{"formula": "GdZnAl", "sg": "No. 194", "xc": "r²SCAN", "permittivity at 633 nm (ε1)": 0.12, "permittivity at 633 nm (ε2)": 16}
{"formula": "Ba₂Zr₃S₈", "sg": "No. 12", "xc": "r2SCAN+rVV10", "elastic constant (C46) [GPa]": 3.7}
{"formula": "RbKMg₂BiSb", "sg": "No. 39", "xc": "PET-MAD-S 1.6 (machine-learned potential)", "volume [Å³ per atom]": 34}
{"formula": "V₃Mo₂Fe", "sg": "No. 123", "xc": "r2SCAN + spin-orbit coupling", "magnetic anisotropy constant [MJ/m³]": -0.43}
{"formula": "PdPt₂AsTe", "sg": "No. 11", "case": "same cell size and shape as PdNi₂AsTe", "xc": "SG4", "density of states within about 0.2 eV of the Fermi level [states/eV per atom]": 0.515}
{"formula": "AcHTe", "sg": "No. 187", "xc": "r2SCAN+rVV10", "computed least direct gap [eV]": 2.64, "computed band gap with spin-orbit coupling [eV]": 2.30}
{"formula": "AuAsTe(010) surface", "sg": "No. 8", "case": "8.0 Å thick film", "xc": "HSE03+SOC", "work function [eV]": 4.6}
{"formula": "BaCu3NbO5", "sg": "P2221", "xc": "r²SCAN", "volume [Å³ per atom]": 15}
{"formula": "Ra₂LaBiO₆", "sg": "No. 148", "xc": "r²SCAN", "field gradient Vzz (Ra) [×10²¹ V/m²]": 5.68, "field gradient's asymmetry (Ra)": 0.00, "field gradient Vzz (La) [×10²¹ V/m²]": 2.21, "field gradient's asymmetry (La)": 0.00, "quadrupole coupling size (La) [MHz]": 11.0, "highest NQR line (La) [MHz]": 2.35}
{"formula": "Fr₂NaAcCl₆", "sg": "No. 225", "xc": "r2SCAN+rVV10", "volume [Å³ per atom]": 34}
{"formula": "Cu₆IrO₈Cl", "sg": "No. 225", "xc": "r2SCAN shifted to the HSE06 gap", "refractive index at long wavelengths": 2.60, "electronic permittivity": 6.74, "refractive index at 589 nm": 2.89, "onset of direct absorption at 1 per μm [eV]": 2.49, "computed onset above band gap [eV]": 0.02, "onset of direct absorption at 10 per μm [eV]": 2.90}
{"formula": "Zr₃Ni₂₀B₆", "sg": "No. 225", "xc": "r²SCAN", "elastic constant (C11) [GPa]": 364, "elastic constant (C12) [GPa]": 174, "elastic constant (C44) [GPa]": 88.0}
{"formula": "Mg₅SeS₄", "sg": "No. 139", "case": "V_Se", "xc": "r2SCAN with HSE06 band edges", "remark": "further charges may be stable", "emission width at 300 K (hole capture at charge +1) [eV]": 0.52}
{"formula": "Fr₂Na₃I₅", "sg": "No. 12", "xc": "r2SCAN+rVV10", "nearest neighbours (Na–I) [Å]": 3.08, "nearest neighbours (Fr–I) [Å]": 3.83}
{"formula": "TaPt₂", "sg": "No. 63", "xc": "r²SCAN", "states at the Fermi level [per eV per atom]": 0.35}
{"formula": "K2CaThTe4", "sg": "P2/m", "xc": "r2SCAN+rVV10 shifted to the HSE06 gap", "refractive index at long wavelengths": 2.43, "electronic permittivity": 5.90, "refractive index at 589 nm": 2.71, "birefringence at long wavelengths": 0.150, "birefringence at 589 nm": 0.256, "onset of direct absorption at 1 per μm [eV]": 2.67}